Within r²SCAN+rVV10, C18H4Cl4N4S4 (space group P-1) is found to have an energy above hull of 263 meV/atom, a cohesive energy of 5.35 eV/atom and a density of 2.00 g/cm³.